Calculated properties

| Formula | Symmetry | Functional | Result |
|---|---|---|---|
| tetragonal RuCoLa2Ge2 | P-4m2, no. 115 | r2SCAN meta-GGA | energy above the convex hull 66 meV per atom; E_coh 5.08 eV per atom; density of states at the Fermi level 0.47 per eV per atom; bare electronic specific heat coefficient γ 6.66 mJ/(mol K²); crystallographic density Dx 7.57 g cm⁻³ |
| monoclinic Au4Ca3Ba2 | P21/c, no. 14 | r2SCAN meta-GGA | energy above the convex hull 0.0 meV per atom; E_coh 3.45 eV per atom; density of states at the Fermi level 0.54 per eV per atom; bare electronic specific heat coefficient γ 11.52 mJ/(mol K²); crystallographic density Dx 7.39 g cm⁻³; formation energy per atom including spin-orbit coupling -0.790 eV per atom |
| tetragonal Ti2Y2KO5S2 | P4/mmm, no. 123 | r2SCAN meta-GGA | energy above the convex hull 47 meV per atom; E_coh 6.24 eV per atom; density of states at the Fermi level 0.21 per eV per atom; bare electronic specific heat coefficient γ 5.9 mJ/(mol K²); crystallographic density Dx 3.72 g cm⁻³ |
| La6Zn2N | P21/c | r2SCAN meta-GGA | energy above the convex hull 54 meV per atom; E_coh 3.95 eV per atom; density of states at the Fermi level 0.77 per eV per atom; bare electronic specific heat coefficient γ 16.29 mJ/(mol K²); crystallographic density Dx 6.11 g cm⁻³ |
| cubic Au4BaGe12 | Im-3, no. 204 | r2SCAN meta-GGA | energy above the convex hull 58 meV per atom; E_coh 3.78 eV per atom; density of states at the Fermi level 0.24 per eV per atom; bare electronic specific heat coefficient γ 9.5 mJ/(mol K²); crystallographic density Dx 8.61 g cm⁻³; formation energy per atom including spin-orbit coupling -0.138 eV per atom |
| orthorhombic Al2Au5Mn | Pbam, no. 55 | r2SCAN meta-GGA | energy above the convex hull 66 meV per atom; E_coh 3.72 eV per atom; density of states at the Fermi level 0.23 per eV per atom; bare electronic specific heat coefficient γ 4.24 mJ/(mol K²); crystallographic density Dx 13.71 g cm⁻³; formation energy per atom including spin-orbit coupling -0.290 eV per atom |
| hexagonal SnMnTi | P63/mmc, no. 194 | r2SCAN meta-GGA | energy above the convex hull 0.0 meV per atom; E_coh 4.01 eV per atom; density of states at the Fermi level 0.60 per eV per atom; bare electronic specific heat coefficient γ 4.23 mJ/(mol K²); crystallographic density Dx 6.95 g cm⁻³; formation energy per atom including spin-orbit coupling -0.289 eV per atom |
| triclinic BiCdSb | P1, no. 1 | r2SCAN+rVV10 | energy above the convex hull 110 meV per atom; E_coh 2.17 eV per atom; density of states at the Fermi level 0.41 per eV per atom; bare electronic specific heat coefficient γ 2.94 mJ/(mol K²); crystallographic density Dx 8.82 g cm⁻³; formation energy per atom including spin-orbit coupling 0.059 eV per atom |